Computed values

CsRuInH6 in #149
functional: r2SCAN
unit cell volume: 131.0 Å³
number of formula units Z: 1
volume per atom: 14.56 Å³